{"formula": "Sn2TeO7", "sg": "I-42d, No. 122", "xc": "r2SCAN+rVV10", "volume of the conventional unit cell [Å³]": 926.4, "number of formula units Z": 8}
{"formula": "Ni2FeAlV2O8", "sg": "C2/m, No. 12", "xc": "r2SCAN+U", "volume of the conventional unit cell (Z = 2) [Å³]": 287.3}